1. Ba2SrCaTe4 (Cmmm, orthorhombic): HSE conventional cell volume 634.4 Å³, number of formula units Z 2
2. BaMg2AgZn (I4mm): r²SCAN conventional cell volume (10 atoms) 262.9 Å³